Calculated properties

Within r²SCAN+rVV10, monoclinic Br12OsSe2 [C2/m] is found to have a maximum spin moment within an atomic sphere of 1.22 μ_B.
Zr3Fe4Si4 [Immm] was studied in DFT-r2SCAN, where its maximum spin moment within an atomic sphere equals 2.22 μ_B and its E(best non-AM order) − E(best AM order) equals -136 meV per magnetic atom.
tetragonal OSc3V [P4/mmm] was studied in DFT-r2SCAN, where its maximum spin moment within an atomic sphere equals 2.99 μ_B.
rhombohedral AlFe3Ge [R-3m] was studied in DFT-r2SCAN, where its maximum spin moment within an atomic sphere equals 2.42 μ_B and its E(best non-AM order) − E(best AM order) equals -306 meV per magnetic atom.
triclinic F4MgO8V4 [P1] was studied in r²SCAN+U, where its maximum spin moment within an atomic sphere equals 0.75 μ_B.
Within DFT-r2SCAN, tetragonal Au5Cu4Fe [P4/mmm] is found to have a maximum spin moment within an atomic sphere of 3.25 μ_B.
rhombohedral Ba3Mn2O9Ru [R3m] was studied in r²SCAN+U, where its maximum spin moment within an atomic sphere equals 2.57 μ_B.
Within r²SCAN+U, FeNbO4 [Pnc2] is found to have a maximum spin moment within an atomic sphere of 4.00 μ_B, an average spin splitting in the highest 1 eV of occupied states of 0.058 eV, an average spin splitting within 1 eV above the conduction band minimum of 0.033 eV and an E(best non-AM order) − E(best AM order) of 0.6 meV per magnetic atom.
Within DFT-r2SCAN, Y [Fmm2] is found to have a maximum spin moment within an atomic sphere of 0.25 μ_B.
Within r²SCAN+rVV10, orthorhombic NiRbS3Th [Cmcm] is found to have a maximum spin moment within an atomic sphere of 0.84 μ_B.
Within DFT-r2SCAN, monoclinic Ni2Sc3Y2 [C2/m] is found to have a maximum spin moment within an atomic sphere of 0.14 μ_B.
monoclinic Ca2MnRh2 [C2/c] was studied in DFT-r2SCAN, where its maximum spin moment within an atomic sphere equals 3.80 μ_B.